- Ga2AlInAs3Sb (space group Cm): r2SCAN cell volume per atom 26 Å³/atom
- Mg6ZnCrO8 (magnesium zinc chromium oxide) (space group P4/mmm): r²SCAN+U cell volume per atom 10 Å³/atom
- Hg2TcF6 (mercury technetium fluoride) (space group P-1): r2SCAN cell volume per atom 16 Å³/atom
- La2AlGeO6 (space group C2/m): r2SCAN cell volume per atom 12 Å³/atom
- RbPu2F8 (rubidium plutonium fluoride) (space group C2/m): r²SCAN+U cell volume per atom 16 Å³/atom
- La-Co-Cu compound La4CoCu3 (space group Pmm2): r2SCAN cell volume per atom 24 Å³/atom
- Y2Mn3RuSi4 (yttrium manganese ruthenium silicide) (space group C222): r2SCAN cell volume per atom 16 Å³/atom
- ScNi2TaO6 (scandium nickel tantalum oxide) (space group R3): r2SCAN cell volume per atom 11 Å³/atom